compound	space group	method	result
Nb<sub>8</sub>Co<sub>2</sub>RhSb<sub>4</sub>	I-42m	r²SCAN	volume of the conventional unit cell (30 atoms) 540.0 Å³; volume per atom 18.00 Å³
c-ZrO<sub>2</sub>	-	GGA-PBEsol	volume of the conventional unit cell 130.1 Å³; number of formula units Z 4
Tl<sub>3</sub>U<sub>2</sub>PuS<sub>6</sub>	C2/m	r2SCAN+rVV10	volume of the conventional unit cell 644.6 Å³; number of formula units Z 2
Sb<sub>2</sub>AsSe<sub>2</sub>	C2/m	rVV10	volume of the conventional unit cell 557.5 Å³; number of formula units Z 4
B2 AlRu	Pm-3m	GGA-PBE	volume of the conventional unit cell (Z = 1) 27.10 Å³
Sc<sub>2</sub>Ti<sub>2</sub>MoAl<sub>3</sub>	I-4m2	HSE	volume of the conventional unit cell 276.3 Å³; number of formula units Z 2
Mg<sub>2</sub>Zn<sub>3</sub>O<sub>5</sub>	R3m	rigid-ion Morse (force field)	volume of the conventional unit cell (hexagonal axes, 30 atoms) 355.0 Å³
Th<sub>7</sub>In<sub>9</sub>	I4/mmm	GGA-PBE	volume of the conventional unit cell 909.8 Å³; number of formula units Z 2; volume per atom 28.43 Å³
SrCoSi	P4/nmm	HSE	volume of the conventional unit cell (6 atoms) 136.1 Å³
Li5VP3	Imm2	r²SCAN	volume of the conventional unit cell (18 atoms) 292.7 Å³
PtS	P4<sub>2</sub>/mmc	GGA-PBE	volume of the conventional unit cell (4 atoms) 76.09 Å³; volume per atom 19.02 Å³
MgHg<sub>2</sub>SSe<sub>2</sub>	Cmc2<sub>1</sub>	r²SCAN	volume of the conventional unit cell (24 atoms) 651.7 Å³
Ti3Mn2In	P4/mmm	r²SCAN	volume of the conventional unit cell 90.06 Å³; number of atoms in the cell 6
SnSe	I4/mmm	r²SCAN	volume of the conventional unit cell 237.6 Å³; number of formula units Z 4
Y<sub>2</sub>Pd<sub>4</sub>ZnAl<sub>3</sub>	P-4m2	r²SCAN	volume of the conventional unit cell (10 atoms) 183.3 Å³; volume per atom 18.33 Å³
Sr<sub>2</sub>RuNbO<sub>6</sub>	Fm-3m	r²SCAN	volume of the conventional unit cell (Z = 4) 505.6 Å³
HoMn<sub>2</sub>	Fd-3m	r²SCAN	volume of the conventional unit cell (24 atoms) 471.6 Å³; volume per atom 19.65 Å³
RbGaTe2	C2/m	r2SCAN+rVV10	volume of the conventional unit cell 584.8 Å³; number of atoms in the cell 16
Mn<sub>4</sub>NiAl<sub>5</sub>	P4/mmm	PET-OMat-S (machine-learned potential)	volume of the conventional unit cell (Z = 1) 130.1 Å³
In2Ga2N3As	Pmm2	BEEF-vdW	volume of the conventional unit cell (Z = 1) 133.7 Å³
B2 TiZn	Pm-3m	GGA-PBEsol	volume of the conventional unit cell (2 atoms) 29.70 Å³
CsRb<sub>2</sub>ReO<sub>4</sub>	I-4	HSE	volume of the conventional unit cell (Z = 2) 362.6 Å³
Pb	I4<sub>1</sub>/amd	r²SCAN	volume of the conventional unit cell (4 atoms) 127.6 Å³
LiIBr2	C2/m, #12	GGA-PBEsol	volume of the conventional unit cell 242.5 Å³; number of formula units Z 2